We ran r²SCAN on Mn<sub>7</sub>ZnN<sub>2</sub> (manganese zinc nitride) (P4/mmm, no. 123) and found that its distance to the convex hull is 0.0 meV per atom, its cohesive energy per atom is 3.72 eV/atom, its total density of states (TDOS) at E<sub>F</sub> is 0.24 per eV per atom, its bare Sommerfeld coefficient is 5.7 mJ/(mol K²) and its D<sub>calc</sub> is 6.54 g cm⁻³.